{"formula": "tetragonal Ta₃S₂", "sg": "I4/mmm, No. 139", "xc": "r2SCAN+rVV10", "layer strain when freed [%]": 0.0, "layer spacing in the crystal [Å]": 7.90, "shortest contact between layers [Å]": 3.50}